## Al2MgSe4 (I-42m), at 300 K
r2SCAN+rVV10 results
frequency below which phonons contribute 50% of κL: 53 cm⁻¹
frequency below which phonons contribute 90% of κL: 108 cm⁻¹